[DFT-HSE06] ZrTiMo2Si2 (Pmn21): unit cell volume = 189.7 Å³, number of formula units Z = 2
[DFT-PBEsol] GeHf2C2Sn (Imm2): unit cell volume (12 atoms) = 225.0 Å³
[TM] ZnGa2SnN4 (I-4): unit cell volume (16 atoms) = 199.1 Å³
[AM05] rock-salt ZrC (Fm-3m): unit cell volume = 101.6 Å³, number of formula units Z = 4
[DFT-r2SCAN] YScRhPt (P4mm): unit cell volume (4 atoms) = 75.24 Å³
[DFT-r2SCAN] ScRh3Ga2 (P-3m1): unit cell volume = 86.16 Å³, number of atoms in the cell = 6
[DFT-PBE] AlHfTaO6 (P-1): unit cell volume (18 atoms) = 201.8 Å³
[DFT-r2SCAN] Y2GaS (Cmcm): unit cell volume (16 atoms) = 359.7 Å³
[DFT-PBE] TiNiSi2 (Pmn21): unit cell volume = 104.9 Å³, number of atoms in the cell = 8
[DFT-r2SCAN] HfFeSi2 (Immm): unit cell volume (Z = 12) = 670.1 Å³
[DFT-r2SCAN] Co2Ni4Rh3 (P-1): unit cell volume = 214.0 Å³, number of atoms in the cell = 18
[DFT-r2SCAN] TiAgCuAl (F-43m): unit cell volume = 239.8 Å³, number of atoms in the cell = 16, volume per atom = 14.99 Å³